Computed values

Formula & Space group & Case & Functional & Remark & Energy relative to the ordered P21/m structure [meV per atom] \\
\hline
TeAsI & Pm & Pm order with 67% unlike pairs & LAK & doubtful: it includes the strain energy of another functional's geometry & 160.9 \\